Simulation summary

When K2B2Se7 [C2/c, No. 15] (at T = 600 K) is calculated with r²SCAN+rVV10, the a-axis phonon thermal conductivity κ_ph is 0.56 W m⁻¹ K⁻¹, the κ_lat (b axis) is 0.35 W m⁻¹ K⁻¹ and the lattice part of the thermal conductivity along c is 0.46 W m⁻¹ K⁻¹. When rock salt CsBr is calculated with r²SCAN+SOC, the SOC-induced split-off energy of the valence band is 0.51 eV, the energy separation of the spin-split valence bands is 0.00 meV, the valence-band linear Rashba/Dresselhaus spin-splitting coefficient is 0.00 eV Å, the SOC-induced conduction-band spin splitting is 0.00 meV and the linear spin-splitting coefficient of the conduction band is 0.00 eV Å. When Ti 2p3/2 core electrons in Ti2Ca3O7 [Cmc21, No. 36] is calculated with HSE06, the binding energy E_B (E_VBM = 0) is 455.09 eV. We ran r2SCAN on InZn2Mg8 [C2/m, No. 12] and found that its Zn 3d projected DOS at the Fermi level (states/eV per Zn atom) is 0.005, its In 5s projected DOS at the Fermi level (states/eV per In atom) is 0.074 and its In 5p projected DOS at the Fermi level (states/eV per In atom) is 0.54. When Zn2SnSiAs4 [I-42m] is calculated with r2SCAN, the m*_DOS (electrons) is 0.28 m0, the conduction band effective density of states N_c at room temperature is 3.8e+18 cm⁻³, the E_CB2 − E_CB1 is 0.73 eV, the m_h is 0.33 m0, the hole density-of-states effective mass is 0.84 m0 and the effective density of states in the valence band at room temperature is 1.9e+19 cm⁻³. We ran HSE06 on La3P2O [Immm, No. 71] and found that its lowest zone-center optical phonon frequency (negative if imaginary) is -100.7 1/cm. We ran DD-RSH-CAM on interstitial Ti in TiCa2O4 [Pnma, No. 62] (remark: further charges may be stable) and found that its trap level E_t − E_v (+1/0) is 6.42 eV and its donor ionization energy (+1/0) is 1.23 eV. When CuMg3Y4 [P4/mmm, No. 123] is calculated with r2SCAN, the unscreened free-carrier plasma energy ħω_p is 3.06 eV, the energy of the lowest-lying plasmon is 11.54 eV, the −Re(ε)/Im(ε) at a wavelength of 633 nm is 0.21, the α_s (opaque sample) is 43 %, the visible light transmittance of a 10 nm film is 33 % and the spectral width of the hyperbolic regime is 0.00 eV. When Y6UO12 [R-3] is calculated with HSE06, the theoretical bandgap is 3.78 eV. We ran r²SCAN+rVV10 on IrCdNaCl6 [P-31c, No. 163] and found that its energy above the convex hull is 13 meV per atom, its E_coh per atom is 3.28 eV per atom, its crystallographic density D_x is 4.26 g/cm^3 and its E_form (SOC) is -1.288 eV per atom. When Sn2ZrSc3 [Cmmm, No. 65] is calculated with r2SCAN, the theoretical E_g (with SOC) is 0.00 eV. We ran LAK on rhombohedral Bi2Se3 [R-3m] and found that its elastic modulus C33 is 27.4 GPa, its elastic modulus C44 is 10.8 GPa and its elastic modulus C66 is 26.7 GPa.